{"compound": "tantalum pentoxide", "space_group": "Pmmn", "method": "PET-OMAD-S (machine-learned potential)", "remark": "doubtful", "unit cell volume (Z = 2) [Å³]": 192.9}
{"compound": "AgScSe₂", "space_group": "P3̄m1", "method": "r²SCAN+rVV10", "cell volume V (Z = 1) [Å³]": 86.04}
{"compound": "Bi₄GeTe₇", "space_group": "P3̄m1", "method": "r²SCAN+rVV10", "cell volume V [Å³]": 401.6, "number of atoms in the cell": 12}
{"compound": "AgCu₂K₃P₂", "space_group": "C2/m", "method": "r²SCAN", "unit cell volume [Å³]": 386.4, "number of atoms in the cell": 16, "volume per atom [Å³]": 24.15}
{"compound": "Ta4Mo3", "space_group": "P6/mmm", "method": "GGA-PBEsol", "cell volume (Z = 1) [Å³]": 119.7}
{"compound": "RbSO2F", "space_group": "P21/m", "method": "r²SCAN+rVV10", "unit cell volume (Z = 2) [Å³]": 183.9, "volume per atom [Å³]": 18.39}
{"compound": "Rh₂Te₃", "space_group": "R3̄c", "method": "r²SCAN", "unit-cell volume (hexagonal axes, Z = 6) [Å³]": 695.4}
{"compound": "ordered Cd₀.₆Zn₀.₄Se₀.₄S₀.₄Te₀.₂", "space_group": "Imm2", "method": "HSE", "cell volume V [Å³]": 522.8, "number of atoms in the cell": 20}
{"compound": "sulfur dioxide", "space_group": "Aea2", "method": "r²SCAN+U+rVV10", "cell volume V [Å³]": 203.5, "number of formula units Z": 4}
{"compound": "AgBaFSe", "space_group": "Cmme", "method": "r²SCAN", "volume of the unit cell [Å³]": 381.3, "number of formula units Z": 4, "volume per atom [Å³]": 23.83}
{"compound": "CNSn₂Zr₄", "space_group": "P3̄m1", "method": "r²SCAN+SOC", "volume of the unit cell [Å³]": 141.4, "number of atoms in the cell": 8}
{"compound": "GeO₆Ti₂", "space_group": "C2", "method": "GGA-PBE", "conventional cell volume [Å³]": 316.5, "number of formula units Z": 2}
{"compound": "Cd2BeSe3", "space_group": "Cmc21", "method": "r²SCAN+rVV10", "cell volume V (Z = 4) [Å³]": 573.6}
{"compound": "GeO₄Ti", "space_group": "P6₃mc", "method": "GGA-PBE", "unit cell volume (Z = 2) [Å³]": 277.6}
{"compound": "HgPb₃SSe₃", "space_group": "Cm", "method": "r²SCAN", "unit cell volume [Å³]": 468.4, "number of atoms in the cell": 16}
{"compound": "lanthanum arsenate", "space_group": "I4₁/a", "method": "r²SCAN", "volume of the conventional unit cell (Z = 4) [Å³]": 319.9}
{"compound": "CaMgS₂", "space_group": "R3̄m", "method": "r²SCAN-L", "volume of the unit cell (hexagonal axes) [Å³]": 238.8, "number of atoms in the cell": 12}
{"compound": "α-V2O5", "space_group": "Pmmn", "method": "rVV10", "unit cell volume [Å³]": 180.6, "number of atoms in the cell": 14, "volume per atom [Å³]": 12.90}
{"compound": "BaLi₂Mg₂Si₂", "space_group": "R3̄m", "method": "r²SCAN+rVV10", "unit cell volume (hexagonal axes, 21 atoms) [Å³]": 468.9}
{"compound": "Mo₆PbSn", "space_group": "Pm3̄", "method": "PET-OMat-S (machine-learned potential)", "volume of the unit cell [Å³]": 135.8, "number of formula units Z": 1}
{"compound": "Hf2Bi3Sb3", "space_group": "Cm", "method": "r²SCAN", "volume of the unit cell [Å³]": 423.3, "number of formula units Z": 2}
{"compound": "Br₅CuLi₄", "space_group": "R3m", "method": "GGA-PBEsol", "conventional cell volume (hexagonal axes, Z = 3) [Å³]": 713.0}
{"compound": "AlClS", "space_group": "R3m", "method": "DFT-LDA", "unit cell volume (hexagonal axes, Z = 3) [Å³]": 197.5, "volume per atom [Å³]": 21.94}
{"compound": "CoCu₃", "space_group": "P6̄m2", "method": "r²SCAN", "cell volume V (Z = 1) [Å³]": 45.32}
{"compound": "hexagonal tungsten trioxide", "space_group": "P6/mmm", "method": "PET-OMat-S (machine-learned potential)", "unit cell volume [Å³]": 187.8, "number of formula units Z": 3}
{"compound": "Se₄SnW", "space_group": "P2/m", "method": "DFT-LDA", "unit cell volume [Å³]": 137.3, "number of atoms in the cell": 6}
{"compound": "PdPtSi₂", "space_group": "Pmc2₁", "method": "SevenNet-0 (machine-learned potential)", "unit cell volume [Å³]": 122.3, "number of formula units Z": 2}
{"compound": "Br₆Cs₂EuLi", "space_group": "Fm3̄m", "method": "r²SCAN+rVV10", "unit cell volume (Z = 4) [Å³]": 1346}
{"compound": "CSi₅Sn₂", "space_group": "Cmm2", "method": "PET-OMat-S (machine-learned potential)", "conventional cell volume (Z = 2) [Å³]": 331.8, "volume per atom [Å³]": 20.74}
{"compound": "RhTa", "space_group": "Cmcm", "method": "BEEF-vdW", "unit cell volume (Z = 4) [Å³]": 131.4, "volume per atom [Å³]": 16.42}
{"compound": "CoIrNi₂Si₆W₂", "space_group": "Fmm2", "method": "HSE", "volume of the unit cell (48 atoms) [Å³]": 679.0}
{"compound": "altaite (lead telluride)", "method": "vdW-DF-cx", "cell volume V [Å³]": 270.2, "number of atoms in the cell": 8}